formula & space group & functional & volume of the conventional unit cell [Å³] & number of atoms in the cell \\
\hline
TiNb$_{5}$Fe$_{4}$Pd$_{2}$ & I4/mmm & r²SCAN & 348.0 & 24 \\